Calculated properties

calcium digermanide (CaGe2) (P6/mmm) by DFT (LDA) → conventional cell volume 65.07 Å³, number of formula units Z 1
Ag3Ca (Cmcm) by DFT (r2SCAN) → unit cell volume (16 atoms) 344.6 Å³, volume per atom 21.54 Å³